First-principles data

crystal, symmetry, system, theory, remark, result
monoclinic BiSn2Sc6Te3, "C2/m, No. 12", -, r2SCAN+rVV10, -, plasma frequency 2.98 eV; rms Fermi velocity 5.85 ×10⁵ m/s; resistivity times mean free path 33.0 ×10⁻¹⁶ Ω m²; lowest plasma frequency 2.83 eV; highest plasma frequency 3.09 eV; resistivity times mean free path along best axis 30.5 ×10⁻¹⁶ Ω m²
monoclinic C7H5MnNO5, "P21/c, No. 14", -, r2SCAN+rVV10, -, quadrupole coupling size (Mn) 16.7 MHz; highest NQR line (Mn) 4.87 MHz
rhombohedral Ga2Co4MnV, "R-3m, No. 166", "neutral Co on the vanadium site, 32 atoms per supercell", GGA-PBEsol, -, density of states within about 0.4 eV of the Fermi level 0.663 states/eV per atom; spin polarisation near the Fermi level 27.89 %; net spin moment of the cell 25.59 μB; largest spin moment on one atom 2.909 μB
monoclinic Zn4Au3Pt2, "C2/m, No. 12", -, r²SCAN, -, "electrons per atom (filled shells, Pt 5d) 9.4; band centre from the Fermi level (filled shells, Pt 5d) -3.28 eV; electrons per atom (filled shells, Au 5d) 9.8; band centre from the Fermi level (filled shells, Au 5d) -5.07 eV; electrons per atom (filled shells, Zn 3d) 10; band centre from the Fermi level (filled shells, Zn 3d) -7.71 eV"
hexagonal Nb4C3S, "P63/mmc, No. 194", -, r²SCAN, -, unscreened plasma energy of free electrons 4.49 eV; least unscreened plasma energy over polarisations 3.02 eV; lowest plasmon 23.14 eV; plasmonic quality −ε1/ε2 at 633 nm 0.28; sunlight absorbed by an opaque piece 37 %; daylight through a 10 nm film 18 %
tetragonal In2ZnPo4, "I-4, No. 82", -, r2SCAN+rVV10, -, energy above hull 0.0 meV/atom; cohesive energy 2.69 eV/atom; density 7.45 g/cm³; formation energy with spin-orbit coupling -0.215 eV/atom
rhombohedral Ga11Na2O17, "R-3m, No. 166", -, "r2SCAN, from the optical spectrum", -, plasma energy of the free electrons 2.35 eV
tetragonal CaBaTe2, "P4/mmm, No. 123", -, r²SCAN, -, volume 38.9 Å³ per atom
tetragonal Y2SiS, "I41/amd, No. 141", -, Boltzmann equation in r2SCAN, "without scattering by electrons; metallic, and in good metals electrons carry most of the heat; the lattice part leaves out scattering by electrons, so may be too high", electronic thermal conductivity by Wiedemann Franz at 300 K (PBEsol) 23.00 W/(m K); ratio of the best direction's lattice thermal conductivity to the worst's at 300 K by the Boltzmann equation in r2SCAN 1.33; lattice thermal conductivity in r2SCAN at 300 K in the worst direction 12.17 W/(m K); mean lattice thermal conductivity at 300 K by the Boltzmann equation in r2SCAN 14.87 W/(m K)
trigonal Pd3NiTl2Se6, "P-3m1, No. 164", -, r2SCAN shifted to the HSE06 gap + spin-orbit coupling, -, computed onset above band gap 0.02 eV; onset of direct absorption at 10 per μm 0.99 eV; direct absorption at 589 nm 59 per μm; efficiency of an ideal solar cell 0.5 μm thick by direct absorption 13.7 %
tetragonal CuZrMg, "I4mm, No. 107", -, r²SCAN, -, "electrons per atom (filled shells, Zr 4d) 3.4; band centre from the Fermi level (filled shells, Zr 4d) -1.54 eV; electrons per atom (filled shells, Cu 3d) 9.7; band centre from the Fermi level (filled shells, Cu 3d) -3.21 eV"
Fr2LiLuI6, Fm-3m, -, r2SCAN+rVV10 shifted to the HSE06 gap, -, onset of direct absorption at 10 per μm 4.66 eV; direct absorption at 589 nm 0.00 per μm; efficiency of an ideal solar cell 0.5 μm thick by direct absorption 0.0 %
tetragonal YbSb2O4Cl, "P4/mmm, No. 123", -, r²SCAN, -, magnetic moment 0.00 μB per atom
cubic CdMg3Ba4, "Im-3m, No. 229", -, HSE, -, density of states within about 0.4 eV of the Fermi level 0.810 states/eV per atom
monoclinic Bi2Sr2O5, "P21/c, No. 14", -, r²SCAN, -, field gradient Vzz (Sr) -6.15 ×10²¹ V/m²; field gradient's asymmetry (Sr) 0.29; quadrupole coupling size (Sr) 45.3 MHz; highest NQR line (Sr) 7.50 MHz; field gradient Vzz (Bi) -64.1 ×10²¹ V/m²; field gradient's asymmetry (Bi) 0.60
tetragonal AlInZnSe4, "I-4, No. 82", -, r2SCAN + spin-orbit coupling, -, undoped Seebeck coefficient with scattering by density of states (900 K) -995 μV/K